Computed values

DFT (PBE) predicts that ordered Cs0.25Rb0.75F (space group Pm-3m, #221) has a calculated minimum direct band gap of 5.11 eV. HSE06 hybrid DFT gives ThIrSb (space group F-43m, #216) a calculated minimum direct band gap of 1.14 eV. HSE06 hybrid DFT gives Hg2AlF5·2H2O (space group I4cm) a calculated minimum direct band gap of 4.38 eV. r2SCAN meta-GGA gives LiLa2NiO5 (space group Ima2, #46) a calculated minimum direct band gap of 0.73 eV. HSE06 hybrid DFT gives H3PO4 (space group R3) a calculated minimum direct band gap of 8.36 eV. HSE06 hybrid DFT predicts that Ca2BiVO6 (space group Cmc2_1, #36) has a calculated minimum direct band gap of 4.21 eV. r2SCAN+rVV10 predicts that NeWI3 (space group P-6, #174) has a calculated minimum direct band gap of 1.68 eV. r2SCAN+rVV10 gives FeVOF6 (space group P2_1, #4) a calculated minimum direct band gap of 3.06 eV. HSE06 hybrid DFT predicts that KLiMg2As2 (space group P4/nmm) has a calculated minimum direct band gap of 2.24 eV. r2SCAN meta-GGA gives Y2O2Te (space group I4/mmm) a calculated minimum direct band gap of 2.77 eV. r2SCAN+rVV10 predicts that Li4MnZr2Br12 (space group Cmmm) has a calculated minimum direct band gap of 0.80 eV. HSE06 hybrid DFT gives CuGa3As2Te2 (space group P-4m2, #115) a calculated minimum direct band gap of 0.93 eV. r2SCAN+rVV10 predicts that Y7As3Te3Cl6 (space group Cm, #8) has a calculated minimum direct band gap of 1.75 eV. HSE06 hybrid DFT predicts that LiSr4Al3N6 (space group Im-3m, #229) has a calculated minimum direct band gap of 1.35 eV. HSE06 hybrid DFT predicts that LaMoN3 (space group R3c) has a calculated minimum direct band gap of 2.35 eV. HSE06 hybrid DFT predicts that ordered Cs0.5Li0.5F (space group Fd-3m, #227) has a calculated minimum direct band gap of 7.80 eV, a density of 4.07 g/cm³ and an energy above the convex hull of competing phases of 102 meV per atom.